formula; symmetry; lab value; functional; remark; result
In₆Pt; P4/mmm; -; DFT (r2SCAN); -; "crystal density 8.562 g cm⁻³; mean distance to the closest neighbouring atom 2.919 Å; lattice parameter a 4.557 Å; unit-cell parameter c 8.255 Å; average distance from the Pt site to its 8 nearest neighbors 2.798 Å"
RuGa₂O₅; R3̄m; -; DFT (r2SCAN); -; "crystal density 5.84 g cm⁻³; signed distance to the hull of all other phases (positive above) 219 meV per atom; atomization energy per atom 4.81 eV per atom; density of states at the Fermi energy 0.10 per eV per atom"
HfFeGe2; Pbam; -; DFT (r2SCAN); -; "crystal density 10.15 g cm⁻³; signed distance to the hull of all other phases (positive above) 17 meV per atom; atomization energy per atom 5.10 eV per atom; density of states at the Fermi energy 0.42 per eV per atom"
C₁₃H₁₀N₄S₅; C2; -; r2SCAN+D3(BJ); -; "crystal density 1.627 g cm⁻³; mean distance to the closest neighbouring atom 1.234 Å; lattice parameter a 21.20 Å; lattice parameter b 5.629 Å; unit-cell parameter c 6.635 Å; lattice parameter β (conventional cell) 99.53 deg"
La2Cu3AuAs4; P-4m2; -; DFT (r2SCAN); -; crystal density 8.32 g cm⁻³
a-Nb₂O₅-GeO₂-TiO₂ (molar ratio 35.1:32.4:32.4); -; -; r2SCAN+rVV10; a learned potential made the glass; "mass per unit volume 4.073 g cm⁻³; Young's modulus 75.506 GPa; average cation coordination number 5.185; average bond distance 1.898 Å; ΔEf -2.682 eV per atom"
CaZrV2O8; I-4m2; -; DFT (r2SCAN); -; "crystal density 3.97 g cm⁻³; signed distance to the hull of all other phases (positive above) -11 meV per atom; atomization energy per atom 6.39 eV per atom"
Hg2Mo2TeO9; P21/c; -; r2SCAN+rVV10; -; "crystal density 7.01 g cm⁻³; signed distance to the hull of all other phases (positive above) 4 meV per atom; atomization energy per atom 4.52 eV per atom"
CdNi₄Tm; F4̄3m; -; DFT (r2SCAN); -; "crystal density 10.39 g cm⁻³; signed distance to the hull of all other phases (positive above) -50 meV per atom; density of states at the Fermi energy 0.52 per eV per atom"
PbSr₂TeSe₂; I4/mmm; -; r2SCAN+rVV10; -; "crystal density 5.78 g cm⁻³; signed distance to the hull of all other phases (positive above) 44 meV per atom; atomization energy per atom 4.19 eV per atom"
InScTe₃; Cmc2₁; -; r2SCAN+rVV10; -; "crystal density 5.46 g cm⁻³; signed distance to the hull of all other phases (positive above) 18 meV per atom; atomization energy per atom 3.79 eV per atom"
Pb₄S₃Te; R3m; -; DFT (r2SCAN); -; "crystal density 6.474 g cm⁻³; mean distance to the closest neighbouring atom 2.783 Å; lattice parameter a 5.078 Å; unit-cell parameter c 36.27 Å; average distance from the Pb site to its 4 nearest neighbors 2.929 Å"
MgB₁₂; Fm3̄m; MgB12 (phase not stated): density 2.46 g/cm³ (293 K); r2SCAN+rVV10; -; "crystal density 2.51 g cm⁻³; signed distance to the hull of all other phases (positive above) 90 meV per atom; atomization energy per atom 5.97 eV per atom"
Pb₃SeO₄I₂; Amm2; -; DFT (r2SCAN); -; "crystal density 7.615 g cm⁻³; mean distance to the closest neighbouring atom 2.378 Å; lattice parameter a 5.642 Å; lattice parameter b 5.671 Å; unit-cell parameter c 13.88 Å; average distance from the Se site to its 4 nearest neighbors 1.879 Å"
Y2GeTe4; Imma; -; r2SCAN+rVV10; -; "crystal density 5.62 g cm⁻³; signed distance to the hull of all other phases (positive above) 79 meV per atom; atomization energy per atom 4.40 eV per atom"
GaLiSTe; Cc; -; DFT (PBEsol); -; "crystal density 4.064 g cm⁻³; mean distance to the closest neighbouring atom 2.404 Å; lattice parameter a 8.394 Å; lattice parameter b 8.432 Å; unit-cell parameter c 6.722 Å; lattice parameter β (conventional cell) 125.7 deg"